Simulation summary

γ-Ta2Ba4O9 in P63/m, chlorine-for-oxygen substitution, 12i site at (0.11, 0.36, 0.61), under the growth conditions most favorable for the defect by r2SCAN with HSE06 band edges (remark: further charges may be stable) => formation energy with Fermi level at valence band top (charge 0) 2.29 eV, formation energy with Fermi level at valence band top (charge -1) 7.12 eV